Simulation summary

Crystal  Space group  Theory  Calculated absorption onset relative to the band gap [eV]  E_onset (direct absorption, α = 10/μm) [eV]  α_dir(589 nm) [per μm]  Ideal solar conversion efficiency of a 0.5 micron thick PV cell without phonon-assisted absorption [%]
monoclinic Ge3S2Cl2  C2/m  r2SCAN+rVV10 shifted to the HSE06 gap  0.69  2.54  0.48  12.2